Simulation summary

Crystal	Symmetry	Case	Theory	Result
C28H32N2Si2	P-1, #2	-	r²SCAN+rVV10	formation energy relative to the convex hull 214 meV atom⁻¹; cohesive energy 4.87 eV atom⁻¹; density ρ 1.21 g/cc
ordered In0.75Al0.25N	Cm, #8	inner-shell 2p3/2 electrons of Al atoms	hybrid DFT (HSE06)	core-level-to-VBM binding energy difference 71.71 eV
CaPdGa	Pbcm, #57	-	DFT (r2SCAN)	average Bader volume of Ca 14.6 Å^3; average Bader volume of Pd 26.2 Å^3; average Bader volume of Ga 20.5 Å^3
C15 YPt2(110)/rutile RuO2(100) junction	-	-	r²SCAN+rVV10	work per unit area to separate the interface into two free surfaces 3.21 J/m^2; shortest interatomic distance across the interface 2.04 Å; Φ(film) − Φ(substrate) -2.34 eV